Simulation summary

* tetragonal Fe3 Ru1 Ta4 in P4/mmm, no. 123: DFT-r2SCAN (remark: metallic, and in good metals electrons carry most of the heat) bulk modulus divided by modulus of rigidity 2.81, longitudinal sound velocity vL 4.89 km/s, vt 2.40 km/s, average sound velocity 2.70 km/s, Debye temperature (ΘD) 327 K, minimal lattice thermal conductivity (k_min) 0.89 W/mK
* rhombohedral Cd1 Cs4 F12 Mg3 in R-3m, no. 166: DFT-r2SCAN theoretical minimum direct band gap 6.40 eV
* monoclinic As1 H1 Rb2 Sn1 in P21/m, no. 11: DFT-r2SCAN Voigt–Reuss–Hill shear modulus 8.46 GPa, Hill-averaged Young's modulus 22.12 GPa, isotropic Poisson ratio (VRH) 0.307, polycrystalline P-wave velocity 2.825 km/s, isotropic aggregate VS 1.489 km/s
* Sr3YFeO6 in R-3c: r2SCAN+U Fe 3d orbital occupancy per atom 5.7, occupied Fe 3d band centre relative to the VBM -5.46 eV, Y 4d orbital occupancy per atom 1.3, occupied Y 4d band centre relative to the VBM -2.52 eV, O 2p orbital occupancy per atom 5.2, occupied O 2p band centre relative to the VBM -1.90 eV
* rhombohedral B6 Ti2 Zr1 in R-3m, no. 166, fixed Ti2GaB6 cell: DFT-PBEsol (remark: without LO-TO splitting) top zone-centre optical mode 980 cm-1
* cubic Co1 Cu1 Hf2 in Fm-3m, no. 225: PET-OMat-S (machine-learned potential) (remark: without LO-TO splitting) top zone-centre optical mode 155 cm-1
* BaLa2ZnO5 in I4/mcm, (101) surface, ending in half a plane of O over La, from the bulk band edges: DFT-r2SCAN VBM depth below vacuum 5.27 eV
* tetragonal Al1 Rh2 Ti1 (001) surface in I4/mmm, no. 139, terminated by a half layer of Rh over TiAl: DFT-r2SCAN electron work function 4.39 eV
* Hf2V3P2 in C2/m: DFT-r2SCAN (remark: metallic, and in good metals electrons carry most of the heat) bulk modulus divided by modulus of rigidity 1.65, longitudinal sound velocity vL 5.98 km/s, vt 3.46 km/s, average sound velocity 3.84 km/s, Debye temperature (ΘD) 464 K, minimal lattice thermal conductivity (k_min) 1.2 W/mK
* tetragonal K2 Na1 Nb1 Se4 in I-42m, no. 121: DFT-HSE06 theoretical minimum direct band gap 2.29 eV, theoretical E_gap with SO coupling 2.23 eV
* rhombohedral Cd1 S1 in R3m, no. 160, at T = 300 K: r2SCAN+rVV10 frequency at which the normalised accumulated lattice thermal conductivity for 100 nm crystallites reaches 50% 50 cm-1, frequency at which the normalised accumulated lattice thermal conductivity for 100 nm crystallites reaches 90% 113 cm-1
* cubic Cl4 K1 Rb3 in Pm-3m, no. 221: r2SCAN+rVV10 shifted to the HSE06 gap optical absorption edge at 10 μm⁻¹ (direct transitions only) 7.15 eV, linear absorption coefficient (direct transitions, 589 nm) 0.00 per μm, ideal solar conversion efficiency of a 0.5 micron thick PV cell without phonon-assisted absorption 0.0 %